First-principles data

- CdUMoO6 (space group P4_2nm): r²SCAN+U magnetisation μ0M 0.19 T
- ZrW3Fe8 (space group P3m1): r²SCAN magnetisation μ0M 1.43 T, spin polarization ratio at the Fermi level 39 %
- Ba3CrPu2O9 (space group P-3m1): r²SCAN magnetisation μ0M 0.21 T
- CaRhBi2 (space group P4/nmm): r²SCAN+rVV10 magnetisation μ0M 0.042 T, spin polarization ratio at the Fermi level 12 %
- K2MnVBr6 (space group P2_1/c): r²SCAN+U+rVV10 magnetisation μ0M 0.33 T
- Na3Pu4O12 (space group P-1): r²SCAN magnetisation μ0M 0.21 T
- TiMn2Pt (space group P4/mmm): r²SCAN magnetisation μ0M 1.15 T, spin polarization ratio at the Fermi level -85 %
- Ni2Pd4Cu3 (space group C2/m): r²SCAN magnetisation μ0M 0.23 T, spin polarization ratio at the Fermi level -57 %
- FeTa2F12 (space group P-1): r²SCAN+U+rVV10 magnetisation μ0M 0.23 T
- Co2Pt (space group Pnma): r²SCAN magnetisation μ0M 1.32 T, spin polarization ratio at the Fermi level -72 %
- Gd4RuCd (space group F-43m): r²SCAN magnetisation μ0M 2.19 T, spin polarization ratio at the Fermi level 14 %
- ScCoIr (space group Imma): r²SCAN magnetisation μ0M 0.44 T, spin polarization ratio at the Fermi level -32 %
- Bi2FeIrO8 (space group Cmmm): r²SCAN+U magnetisation μ0M 0.25 T, spin polarization ratio at the Fermi level -19 %
- CoPd3Pt4 (space group I4/mmm): r²SCAN magnetisation μ0M 0.48 T, spin polarization ratio at the Fermi level -36 %
- VMnRu (space group P3m1): r²SCAN magnetisation μ0M 0.45 T, spin polarization ratio at the Fermi level -48 %
- Zr2Co5AlB2 (space group P4/mbm): r²SCAN magnetisation μ0M 0.16 T, spin polarization ratio at the Fermi level 65 %